Formula & Space group & Method & Result \\
\hline
SrSnO3 & R-3 & r2SCAN shifted to the HSE06 gap & optical absorption edge at 1 μm⁻¹ (direct transitions only) 4.90 eV; calculated absorption onset relative to the band gap 0.38 eV; optical absorption edge at 10 μm⁻¹ (direct transitions only) 5.39 eV; α at 589 nm (direct transitions only) 0.00 per μm; η_max of an ideal 0.5 μm thick solar cell (direct transitions only) 0.0 % \\
FrAcS2 & R-3m & r2SCAN+rVV10 & electron density-of-states effective mass 1.2 m_0; effective density of states for electrons at T = 300 K 3.5e+19 cm^-3; CB1–CB2 separation 2.14 eV; effective hole mass 1.6 m_0; mdh* 5.5 m_0; hole effective density of states (Nv) at 300 K 3.2e+20 cm^-3 \\
Rb4CdW2O6F6 & R-3m & r2SCAN+rVV10 & net magnetic moment μ 0.0 μB per atom \\
Hf2FeCo4Ni2 & C2 & PBEsol+DMFT & maximum long-time d-shell magnetic moment in the paramagnetic phase 1.412 Bohr magnetons; max. d-shell μ_inst 2.143 Bohr magnetons; effective mass enhancement 2.107 \\